DFT results

LiZnPO$_{4}$ (I-4)
functional: optB88-vdW+U
unit cell volume: 162.8 Å³
number of formula units Z: 2

NaBeH$_{3}$ (Immm)
functional: HSE06 hybrid DFT
cell volume V: 218.6 Å³
number of atoms in the cell: 20
volume per atom: 10.93 Å³

Cd4SnSe2Te3 (C2)
functional: DFT (PBEsol)
unit cell volume (20 atoms): 516.2 Å³

In$_{5}$GaAl$_{4}$P$_{6}$Sb$_{4}$ (Cm)
functional: DFT (PBEsol)
volume of the unit cell: 1049 Å³
number of atoms in the cell: 40